DFT results

We ran r²SCAN+rVV10 on MnH₃C₇O₃ (P1̄) and found that its magnetization M is 0.00 μ_B/atom.
When Ni₅PtAl₂ (Pbam) is calculated with DFT (r2SCAN), the magnetization M is 0.22 μ_B/atom.
When Y₂O₃ (R3̄c) is calculated with DFT (PBEsol), the magnetization M is 0.00 μ_B/atom.
When Mn₃PS₈ (R3̄m) is calculated with r²SCAN+rVV10, the magnetization M is 0.00 μ_B/atom.
We ran DFT (r2SCAN) on Cu₂HfO₅ (P2₁/m) and found that its magnetization M is 0.00 μ_B/atom.
We ran hybrid DFT (HSE06) on Rb8Na15AgSb8Se32 (I-4) and found that its magnetization M is 0.00 μ_B/atom.
We ran DFT (r2SCAN) on SrLaRu₂O₆ (Pmn2₁) and found that its magnetization M is 0.30 μ_B/atom.
We ran DFT (r2SCAN) on La₆Ni₃Zn (P2₁/m) and found that its magnetization M is 0.06 μ_B/atom.
When Rb₂PuTa₂O₇ (I4/mmm) is calculated with DFT (r2SCAN), the magnetization M is 0.45 μ_B/atom.
We ran DFT (r2SCAN) on Cu₄Hg₂Zn (R3̄) and found that its magnetization M is 0.00 μ_B/atom.
When Ba2EuSbO6 (Fm-3m) is calculated with DFT (LDA), the magnetization M is 0.60 μ_B/atom.
When alpha-PbO is calculated with vdW-DF-cx, the magnetization M is 0.00 μ_B/atom.